{"formula": "CaCoF5", "sg": "C2/m", "xc": "r2SCAN+U", "unit cell volume (Z = 2) [Å³]": 203.3}
{"formula": "h-BN", "xc": "r2SCAN+rVV10", "volume of the unit cell [Å³]": 35.33, "number of formula units Z": 2}
{"formula": "In2SiO5", "sg": "Pnnm", "xc": "DFT (r2SCAN)", "unit cell volume (Z = 4) [Å³]": 457.6}
{"formula": "SrNi2F6", "sg": "P-31m", "xc": "r2SCAN+U", "unit-cell volume (Z = 1) [Å³]": 124.9}
{"formula": "Zr2NbN3", "sg": "Immm", "xc": "hybrid DFT (HSE06)", "cell volume V [Å³]": 136.9, "number of formula units Z": 2}
{"formula": "SrPdPb3", "sg": "Fmm2", "xc": "DFT-PBEsol", "unit cell volume [Å³]": 570.5, "number of atoms in the cell": 20}
{"formula": "Heusler Rh2MnGe", "sg": "Fm-3m", "xc": "DFT (r2SCAN)", "unit-cell volume [Å³]": 220.0, "number of atoms in the cell": 16}
{"formula": "KGe5P7", "sg": "P2/m", "xc": "r2SCAN+rVV10", "cell volume V [Å³]": 581.6, "number of atoms in the cell": 26}
{"formula": "CdP15", "sg": "P-1", "xc": "r2SCAN+rVV10", "cell volume V [Å³]": 643.2, "number of atoms in the cell": 32, "volume per atom [Å³]": 20.10}
{"formula": "Mg6GeO8", "sg": "Fm-3m", "xc": "DFT (r2SCAN)", "volume of the conventional unit cell (60 atoms) [Å³]": 586.6}
{"formula": "LiNi2NbO6", "sg": "R3", "xc": "DFT (r2SCAN)", "unit-cell volume (hexagonal axes) [Å³]": 295.8, "number of atoms in the cell": 30}
{"formula": "NiRu2B2", "sg": "P4/mbm", "xc": "DFT (r2SCAN)", "unit cell volume [Å³]": 96.30, "number of atoms in the cell": 10, "volume per atom [Å³]": 9.630}
{"formula": "YTi3N5", "sg": "P63/mmc", "xc": "DFT (r2SCAN)", "cell volume V [Å³]": 205.6, "number of atoms in the cell": 18}
{"formula": "zinc-blende YN", "xc": "r2SCAN+rVV10", "unit cell volume (Z = 4) [Å³]": 145.4}
{"formula": "cubic perovskite LaAlO3", "xc": "r2SCAN+rVV10", "cell volume [Å³]": 53.90, "number of atoms in the cell": 5}
{"formula": "ordered In0.5Ga0.5As0.25P0.75", "sg": "P3m1", "xc": "DFT (LDA)", "unit cell volume (8 atoms) [Å³]": 183.8}
{"formula": "SrLaAuIn", "sg": "F-43m", "xc": "vdW-DF", "cell volume V [Å³]": 498.8, "number of atoms in the cell": 16}
{"formula": "MgSiO3", "sg": "C2/m", "xc": "DFT-PBE", "unit cell volume (Z = 4) [Å³]": 206.8, "volume per atom [Å³]": 10.34}
{"formula": "C10H8Br2F2Sb2Pd", "sg": "P-1", "xc": "rVV10", "cell volume (25 atoms) [Å³]": 332.0}
{"formula": "Li4PtHgGe2", "sg": "R3m", "xc": "DFT (r2SCAN)", "cell volume V (hexagonal axes) [Å³]": 358.1, "number of atoms in the cell": 24, "volume per atom [Å³]": 14.92}
{"formula": "CsCa4AsO3", "sg": "P-6m2", "xc": "MACE-MPA-0 (machine-learned potential)", "unit cell volume [Å³]": 235.7, "number of atoms in the cell": 9}
{"formula": "CrCu3TeSe3", "sg": "R3m", "xc": "DFT-PBEsol", "conventional cell volume (hexagonal axes) [Å³]": 523.7, "number of atoms in the cell": 24}
{"formula": "W3N2", "sg": "R-3c", "xc": "hybrid DFT (HSE06)", "unit cell volume (hexagonal axes, Z = 6) [Å³]": 337.5}
{"formula": "SnSiO4", "sg": "F-43m", "xc": "DFT (LDA)", "volume of the conventional unit cell [Å³]": 524.1, "number of formula units Z": 4}